DFT results

1. Mg1 Pt2 Zn3 in P6/mmm, no. 191: r2SCAN interband part of Im ε(ω) at a photon energy of 3 eV 6.5, interband part of Im ε(ω) at a photon energy of 5 eV 6.2
2. Al3 As4 Ga1 In2 P2 in Cm, no. 8, at 2 GPa: DD-RSH-CAM calculated minimum direct energy gap 1.622 eV
3. Al1 Au2 Y6 in Immm, no. 71: r2SCAN D(E<sub>F</sub>) 0.95 per eV per atom
4. C30H28O4S4 in P-1: r2SCAN+rVV10 shifted to the HSE06 gap long-wavelength refractive index 1.85, electronic part of the relative permittivity (ε<sub>el</sub>) 3.43, n at 589 nm 1.92, long-wavelength birefringence 0.289, refractive-index anisotropy at 589 nm 0.342, Abbe number 18
5. Cu2MgSiSeS3 in Cm, S vacancy, site 2a at 0.89 0 0.73: DD-RSH-CAM (0/+2) defect level above the top of the valence band 0.84 eV, (0/+2) defect level below the bottom of the conduction band 2.53 eV, (-1/0) defect level above the top of the valence band 2.72 eV, (-1/0) defect level below the bottom of the conduction band 0.65 eV, (-2/-1) defect level above the top of the valence band 2.86 eV, (-2/-1) defect level below the bottom of the conduction band 0.51 eV
6. C<sub>26</sub>H<sub>20</sub>N<sub>2</sub> in C2, no. 5: r2SCAN+SOC r2SCAN band gap with spin-orbit coupling 1.84 eV
7. FeCu2Ga4 in I4/mmm: r2SCAN (remark: doubtful: a missing or small moment may come from starting with too little spin, or none) formation energy per atom 0.00 eV/atom
8. S4 Se4 Si1 V4 in F-43m, no. 216: r2SCAN average phonon frequency 228 cm⁻¹, Debye temperature from the mean lattice vibrational frequency 438 K, largest gap in the vibrational density of states (VDOS) 42 cm⁻¹, E<sub>ZPE</sub> 42.4 meV per atom, c<sub>v</sub> at 298 K 0.427 kJ/(kg K)
9. Ca8Cu2In in C2/m: r2SCAN (remark: elastically unstable) elastic modulus c<sub>11</sub> 48.8 GPa, elastic modulus c<sub>12</sub> 17.1 GPa, elastic modulus c<sub>13</sub> 16.1 GPa, elastic modulus c<sub>22</sub> 51.3 GPa, elastic modulus c<sub>23</sub> 12.6 GPa, elastic modulus c<sub>33</sub> 41.1 GPa
10. As1 N1 O1 in P3<sub>2</sub>, no. 145, on the lattice of PNO: HSE06+BSE binding energy of the lowest Q = 0 exciton 0.396 eV, lowest dipole-allowed exciton energy 4.156 eV, n(589 nm) with excitonic effects 2.176
11. Pt3 S4 Se4 V1, In<sub>Pt</sub> (next to 3 S and 3 Se) in a sheet, 1 in 9: HISS calculated HOMO-LUMO gap 0.585 eV, total magnetization of the cell 2 μB, max. atomic spin moment m<sub>s</sub> 1.274 μB
12. RhCuGa2 in Cmme, (001) surface, ending in half a plane of Cu over Ga: r2SCAN WF 4.56 eV
13. RbHoSnI6 in P312: r2SCAN+rVV10 (remark: 4f levels left out) E<sub>hull</sub> 32 meV per atom, density 4.51 g/cm³, energy of formation including the spin-orbit interaction -1.234 eV/atom
14. Ag2 Cr2 S6 Sb1 in C2/m, no. 12, at 600 K: r2SCAN frequency below which phonons contribute 50% of κ<sub>L</sub> 72 cm⁻¹, frequency below which phonons contribute 90% of κ<sub>L</sub> 162 cm⁻¹
15. Ag2 Be1 S4 Si1 in I-4, no. 82, Al<sub>Be</sub>, in the growth that favours it most: r2SCAN with HSE06 band edges formation energy in the +1 charge state with the Fermi level at the valence band maximum -0.88 eV, formation energy in the 0 charge state with the Fermi level at the valence band maximum 2.29 eV, formation energy in the -1 charge state with the Fermi level at the valence band maximum 5.20 eV
16. interface between Nb<sub>5</sub>Si<sub>3</sub> and Si (001), with segregated Sb: r2SCAN with HSE06 band edges (remark: this method failed its lab check) electron injection barrier 0.36 eV, hole injection barrier 0.76 eV